First-principles data

formula & symmetry & theory & remark & Pugh ratio (K/G) & longitudinal sound velocity [km/s] & transverse sound velocity [km/s] & mean sound velocity v$_m$ [km/s] & θ$_{Debye}$ [K] & minimum phonon thermal conductivity [W m-1 K-1] \\
\hline
Fe2 Pt5 & C2/c & DFT-r2SCAN & metallic, and in good metals electrons carry most of the heat & 3.41 & 4.27 & 1.96 & 2.21 & 269 & 0.76 \\
CaY4Mg5 & P4/mmm & DFT-r2SCAN & metallic, and in good metals electrons carry most of the heat & 1.65 & 4.88 & 2.83 & 3.14 & 306 & 0.63 \\
Si4 Tb2 Ti3 & P4$_1$2$_1$2 & DFT-r2SCAN & metallic, and in good metals electrons carry most of the heat & 1.41 & 6.24 & 3.76 & 4.16 & 473 & 1.1 \\
RhPd5Zn6 & Cmmm & DFT-r2SCAN & metallic, and in good metals electrons carry most of the heat & 3.81 & 4.67 & 2.06 & 2.32 & 289 & 0.85 \\
Ho2 In1 Pd2 & P4/mbm & DFT-r2SCAN & metallic, and in good metals electrons carry most of the heat & 2.57 & 3.78 & 1.92 & 2.15 & 230 & 0.55 \\
Ba3 O9 Sr1 U2 & C2 & r2SCAN+U & - & 2.38 & 4.78 & 2.48 & 2.78 & 320 & 0.81 \\
Mg1 Ti3 Zn4 & Pmmm & DFT-r2SCAN & metallic, and in good metals electrons carry most of the heat & 2.25 & 5.34 & 2.82 & 3.15 & 375 & 0.98 \\
Si1 Y3 Zn3 & Imm2 & DFT-r2SCAN & metallic, and in good metals electrons carry most of the heat & 1.64 & 4.98 & 2.89 & 3.20 & 341 & 0.76 \\
Fe1 Ga2 Rh5 & I4/mmm & DFT-r2SCAN & metallic, and in good metals electrons carry most of the heat & 2.32 & 5.72 & 2.99 & 3.34 & 417 & 1.1 \\
Fe2 Hf1 P2 & P$\bar{3}$m1 & DFT-r2SCAN & metallic, and in good metals electrons carry most of the heat & 1.69 & 5.34 & 3.07 & 3.41 & 416 & 1.1 \\
lanthanum niobate & I4$_1$/amd & DFT-r2SCAN & - & 3.27 & 5.73 & 2.67 & 3.00 & 351 & 0.95 \\
Ba3 Fe3 O14 Si2 Ta1 & P321 & r2SCAN+U & - & 2.32 & 5.32 & 2.78 & 3.11 & 380 & 1.0 \\
Hf3 P4 Ti1 & P3m1 & DFT-r2SCAN & metallic, and in good metals electrons carry most of the heat & 1.61 & 5.67 & 3.30 & 3.66 & 421 & 1.0 \\
Ba2AuAs2 & C2/m & r2SCAN+rVV10 & metallic, and in good metals electrons carry most of the heat & 1.79 & 3.53 & 1.99 & 2.22 & 214 & 0.44 \\
Ag1 Mg2 Nb2 O8 & P$\bar{1}$ & DFT-r2SCAN & - & 2.41 & 6.14 & 3.18 & 3.55 & 463 & 1.3 \\
Au1 Ni2 Ta2 & P4/mbm & DFT-r2SCAN & metallic, and in good metals electrons carry most of the heat & 2.65 & 4.76 & 2.39 & 2.68 & 326 & 0.89 \\
Au1 Ir2 S4 & Fd$\bar{3}$m & DFT-r2SCAN & metallic, and in good metals electrons carry most of the heat & 4.04 & 4.32 & 1.86 & 2.10 & 238 & 0.65 \\
F7 Pa1 Rb2 & C2/c & DFT-r2SCAN & - & 2.83 & 3.27 & 1.60 & 1.80 & 210 & 0.55 \\
Ga1 La1 Y2 & P4/mmm & DFT-r2SCAN & metallic, and in good metals electrons carry most of the heat & 1.51 & 3.90 & 2.31 & 2.56 & 248 & 0.50 \\
Ca12Cu6In & Im-3 & DFT-r2SCAN & metallic, and in good metals electrons carry most of the heat & 2.22 & 3.88 & 2.06 & 2.30 & 224 & 0.48 \\
Ba1 Ca3 S4 & P4/mmm & r2SCAN+rVV10 & - & 1.57 & 5.78 & 3.39 & 3.76 & 379 & 0.80 \\
Ca3 Cu2 Ge4 & C2/m & DFT-r2SCAN & metallic, and in good metals electrons carry most of the heat & 1.58 & 5.01 & 2.94 & 3.26 & 350 & 0.79 \\
As1 Ga4 Sb3 & P$\bar{4}$3m & r2SCAN+rVV10 & - & 1.60 & 4.43 & 2.59 & 2.87 & 285 & 0.59 \\
Mn1 Pd2 Zn1 & Pmmm & DFT-r2SCAN & metallic, and in good metals electrons carry most of the heat & 2.42 & 4.92 & 2.54 & 2.84 & 348 & 0.94 \\